DFT results

compound & space group & system & functional & electronic density of states near the Fermi level (within about 0.4 eV) [states/eV per atom] \\
\hline
Sc$_{5}$Sb$_{3}$S & P6$_{3}$/mcm & In substituting for Sc (8-fold site), with 5% indium & GGA-PBEsol & 0.688 \\